With r2SCAN+U, we obtain for In3VF6 (P1) a crystal density of 4.70 g/cm³ and an E_hull (compound itself excluded from the hull) of 52 meV/atom.
Calculations on MgGe(BO3)2 (P-31c) with r2SCAN yield a crystal density of 4.06 g/cm³, an E_hull (compound itself excluded from the hull) of 19 meV/atom and a cohesive energy of the solid of 5.96 eV atom⁻¹.
Calculations on KTeO2F (P21/m) with r2SCAN yield a crystal density of 3.57 g/cm³, an E_hull (compound itself excluded from the hull) of 112 meV/atom and a cohesive energy of the solid of 3.65 eV atom⁻¹.
With r2SCAN, we obtain for MoMnRh2 (P4/mmm) a crystal density of 10.41 g/cm³, an E_hull (compound itself excluded from the hull) of 6 meV/atom, a cohesive energy of the solid of 5.24 eV atom⁻¹ and a density of states at the Fermi energy of 0.74 per eV per atom.
Calculations on Mn2TlAsTe (P4/mmm) with r2SCAN+rVV10 yield a crystal density of 6.77 g/cm³, an E_hull (compound itself excluded from the hull) of 21 meV/atom and a cohesive energy of the solid of 3.37 eV atom⁻¹.
With r2SCAN+U, we obtain for LiNiVF7 (C2221) a crystal density of 3.77 g/cm³ and an E_hull (compound itself excluded from the hull) of 38 meV/atom.
With r2SCAN, we obtain for Eu3Ga8 (Immm) a crystal density of 6.98 g/cm³, an E_hull (compound itself excluded from the hull) of -8 meV/atom, a cohesive energy of the solid of 3.24 eV atom⁻¹ and a density of states at the Fermi energy of 0.59 per eV per atom.
Calculations on LuOBr (R-3m) with r2SCAN+rVV10 yield a crystal density of 7.63 g/cm³ and a cohesive energy of the solid of 6.17 eV atom⁻¹.